Formula & Symmetry & Method & Remark & Result \\
\hline
RbVI$_{2}$O$_{8}$ & P$\bar{1}$ & PBE+U & - & magnetic moment 0.00 μB per formula unit \\
Rb$_{3}$NpS$_{4}$ & P2/c & r2SCAN+rVV10 & - & net moment per formula unit 0.00 μB \\
Li5Ba4B30 & P4/m & r2SCAN meta-GGA & the magnetic order is undecided & net magnetic moment 0.94 μB/formula unit \\
CuFeO$_{3}$ & R$\bar{3}$ & r2SCAN+U & - & net magnetic moment per f.u. 3.0 Bohr magnetons \\
LuZn$_{4}$ & I4/mmm & r2SCAN meta-GGA & - & total magnetic moment per formula unit 0.00 μB \\
CoPdSi & P4/nmm & r2SCAN meta-GGA & - & magnetic moment 0.30 μB/formula unit \\
Cu2ScF7 & I4/mmm & r2SCAN meta-GGA & - & total magnetic moment 0.00 μB/formula unit \\
Au2RuO5 & Pmma & r2SCAN meta-GGA & - & magnetic moment per formula unit 0.00 μB \\
LaFe$_{3}$CoB & P6/mmm & GGA-PBE & another spin order may be lower & magnetic moment 6.76 μB per formula unit \\
Tm4AsS3 & Pm-3m & r2SCAN+rVV10 & 4f moments left out & net magnetic moment 0.00 μB/formula unit \\
Hf$_{3}$Bi$_{2}$N$_{2}$ & P6$_{3}$/mmc & r2SCAN meta-GGA & - & net moment 0.00 μB/formula unit \\
AgMn$_{2}$Te$_{4}$ & Fd$\bar{3}$m & r2SCAN meta-GGA & - & total spin moment per formula unit 7.06 μB \\